Calculated properties

Within r2SCAN0, Sb2O5 (C2/c) is found to have a cell volume V of 313.6 Å³ and a number of atoms in the cell of 28.
Within WC, La2NiCu (Amm2) is found to have a cell volume V of 179.8 Å³ and a number of formula units Z of 2.
Within vdW-DF3-opt2, Ti2NCl2 (P-3m1) is found to have a cell volume V (Z = 1) of 75.05 Å³.
AgInS2 (P-4m2) was studied in MACE-MPA-0+D3(BJ) (machine-learned potential), where its cell volume V (4 atoms) equals 97.15 Å³ and its volume per atom equals 24.29 Å³.
Within MACE-MPA-0 (machine-learned potential), Sb2SiO5 (Cmc21) is found to have a cell volume V of 454.4 Å³ and a number of formula units Z of 4.
Within HSE06+D3(BJ), TaNbO (P4mm) is found to have a cell volume V (Z = 2) of 76.73 Å³ and a volume per atom of 12.79 Å³.
Within DFT-LDA, CoAl2 (I4/mmm) is found to have a cell volume V (Z = 2) of 73.58 Å³.
In4Bi (P-3m1) was studied in r2SCAN meta-GGA, where its cell volume V (5 atoms) equals 139.7 Å³.
zirconium disulphide (ZrS2) (Pnma) was studied in r2SCAN+rVV10, where its cell volume V equals 1646 Å³ and its number of formula units Z equals 24.
NiIn2 (I4/mcm) was studied in r2SCAN meta-GGA, where its cell volume V equals 222.9 Å³ and its number of atoms in the cell equals 12.
AgCuHgZnBr6 (P2221) was studied in r2SCAN+rVV10, where its cell volume V (Z = 2) equals 569.2 Å³ and its volume per atom equals 28.46 Å³.
Within r2SCAN+rVV10, LiSn2Se3 (C2/m) is found to have a cell volume V (Z = 4) of 568.6 Å³.
Within PET-OMAD-S (machine-learned potential), InGa3 (P63/mmc) is found to have a cell volume V (8 atoms) of 159.6 Å³.
Within DFT (PBEsol), Nd3Tb3CrBiTe (P-6) is found to have a cell volume V (Z = 1) of 254.1 Å³.
SrB2O3F2 (P31m) was studied in rev-vdW-DF2, where its cell volume V equals 79.12 Å³ and its number of atoms in the cell equals 8.
Within PET-OMAD-S (machine-learned potential), Pb4SnS3Te2 (I4mm) is found to have a cell volume V of 566.7 Å³, a number of atoms in the cell of 20 and a volume per atom of 28.34 Å³.
Within r2SCAN+D4, calcite (calcium carbonate) is found to have a cell volume V (hexagonal axes, 30 atoms) of 367.1 Å³.
Within r2SCAN+U, Cs2LaCl6 (Fm-3m) is found to have a cell volume V of 1243 Å³ and a number of atoms in the cell of 36.
Ti2SiGe (C2/m) was studied in DFT (PBE), where its cell volume V (8 atoms) equals 123.5 Å³.
CsInP2 (P21) was studied in r2SCAN+rVV10, where its cell volume V equals 245.8 Å³, its number of atoms in the cell equals 8 and its volume per atom equals 30.72 Å³.
CoPt2Pd2 (I4/mmm) was studied in SevenNet-l3i5 (machine-learned potential), where its cell volume V (10 atoms) equals 145.3 Å³ and its volume per atom equals 14.53 Å³.
Within MACE-MPA-0 (machine-learned potential), Y2Pd5SiGe (P4mm) is found to have a cell volume V of 159.7 Å³ and a number of formula units Z of 1.
Within PET-OMat-S (machine-learned potential), NiAs-type MoN (P63/mmc) is found to have a cell volume V of 40.17 Å³ and a number of formula units Z of 2.
Within PBE+D3(BJ), SnSeS (P-3m1) is found to have a cell volume V of 272.8 Å³ and a number of formula units Z of 4.